orthorhombic InGaAs2 (space group #31) by GGA-PBEsol -> unit cell volume 207.4 Å³, number of formula units Z 2
PdGeS (space group Pca21) by GGA-PBEsol -> cell volume 201.3 Å³, number of formula units Z 4, volume per atom 16.78 Å³
tetragonal Ga4SiSb2Te (space group #121) by r²SCAN+rVV10 -> cell volume V (Z = 2) 431.4 Å³, volume per atom 26.96 Å³
orthorhombic TiTa2NbO8 (space group #65) by GGA-PBEsol -> volume of the conventional unit cell (24 atoms) 273.5 Å³
hexagonal MoCo3Ni3 (space group #194) by r2SCAN meta-GGA -> cell volume (14 atoms) 163.8 Å³
B2 RhAl by PET-MAD-S 1.6 (machine-learned potential) -> cell volume V (2 atoms) 26.48 Å³
orthorhombic Pt3Sn (space group #59) by r2SCAN meta-GGA -> unit cell volume 131.5 Å³, number of formula units Z 2
orthorhombic LaIr4PbB4 (space group #22) by r2SCAN meta-GGA -> unit cell volume (Z = 4) 609.6 Å³